CrMg3 (space group I4/mmm) was studied in PBEsol+DMFT, where its largest paramagnetic-state d-shell local moment at long times equals 4.109 μ_B and its largest instantaneous d-electron local moment equals 4.195 μ_B.
Within PBEsol+DMFT, Ni4Pd3Pt (space group I4/mmm, No. 139) ((001) in-plane biaxial strain of -3%) is found to have a largest paramagnetic-state d-shell local moment at long times of 0.451 μ_B, a largest instantaneous d-electron local moment of 1.050 μ_B and a QP mass enhancement of 2.111.
As3Mn7P (space group Amm2, No. 38) was studied in PBEsol+DMFT, where its largest paramagnetic-state d-shell local moment at long times equals 3.826 μ_B and its largest instantaneous d-electron local moment equals 3.933 μ_B.
Within PBEsol+DMFT, CoTeY3 (space group P21/m, No. 11) is found to have a largest paramagnetic-state d-shell local moment at long times of 0.163 μ_B, a largest instantaneous d-electron local moment of 1.453 μ_B and a QP mass enhancement of 1.106.
AgCo8NiPt2 (space group P2/m, No. 10) (+2% [010] uniaxial strain) was studied in PBEsol+DMFT, where its largest paramagnetic-state d-shell local moment at long times equals 1.158 μ_B, its largest instantaneous d-electron local moment equals 1.728 μ_B and its QP mass enhancement equals 2.846.
Within PBEsol+DMFT, FeGe2 (space group I4/mcm, No. 140) (+2% [100] uniaxial strain) is found to have a largest paramagnetic-state d-shell local moment at long times of 0.984 μ_B, a largest instantaneous d-electron local moment of 1.925 μ_B and a QP mass enhancement of 2.734.
Within PBEsol+DMFT, Au5CoIn2 (space group Pmm2, No. 25) is found to have a largest paramagnetic-state d-shell local moment at long times of 1.618 μ_B and a largest instantaneous d-electron local moment of 1.849 μ_B.
Sr3ZrFe2O9 (space group P4/mmm) was studied in PBEsol+DMFT, where its largest paramagnetic-state d-shell local moment at long times equals 3.782 μ_B and its largest instantaneous d-electron local moment equals 3.938 μ_B.